Computed values

r²SCAN run on Y2MgPd4Ge3 in P-4m2 finished: reflectance (450 nm) = 38 %, reflectance (550 nm) = 48 %, reflectance (633 nm) = 53 %, reflectance (650 nm) = 54 %
r²SCAN run on Hf4SiC2Sb in P-6m2 finished: absorption of a small sphere in water (400 to 700 nm) = 15 μm²/μm³, absorption of a small sphere in water (700 to 1350 nm) = 6.4 μm²/μm³
r2SCAN+rVV10 run on TlCuZn2Br6 in C2/c finished: energy above hull = 65 meV/atom, cohesive energy = 2.68 eV/atom, density = 4.73 g/cm³, formation energy with spin-orbit coupling = -0.790 eV/atom
optPBE-vdW run on BaHfSb2 in C2/m finished: computed band gap = 0.0 eV
r²SCAN run on VCo2Pt2 in Cmcm finished: magnetisation = 0.40 T, spin polarisation at Fermi level = -50 %
vdW-DF-C09 run on IrCd2 in Fm-3m, lattice fixed to that of IrIn2 finished: lowest optical phonon at the zone centre (negative if imaginary) = 142.1 cm⁻¹
r²SCAN run on Ag2GaAlO4 in P-3m1, neutral Ga vacancy defect, Ga-rich limit finished: unrelaxed formation energy = 9.72 eV, change of net moment = 3 μB
r²SCAN run on Bi4Ta6Nb14O13 in P4/mmm finished: density = 10.19 g/cm³, cohesive energy = 6.43 eV/atom, states at Fermi level = 0.391 per eV per atom